Formula  Symmetry  Theory  Result
D03 Fe3Cr  -  HSE06 hybrid DFT  calculated band-gap energy 0.00 eV
RhPTe  Pbca  r2SCAN meta-GGA  mean atomic volume 19.0 Å³ per atom